Calculated properties

When Ba3O in Cmme, orthorhombic is calculated with DFT-PBEsol, the volume of the unit cell (16 atoms) is 813.4 Å³.
We ran DFT-r2SCAN on strontium peroxide in Pa-3, cubic and found that its volume of the unit cell (Z = 4) is 190.6 Å³ and its volume per atom is 15.88 Å³.
When Ba4CaTe5 in I4/mmm, tetragonal is calculated with DFT-r2SCAN, the volume of the unit cell (20 atoms) is 839.7 Å³.
When MnN3Sr3 in P6_3/m, hexagonal is calculated with MACE-MPA-0 (machine-learned potential), the volume of the unit cell (Z = 2) is 270.2 Å³.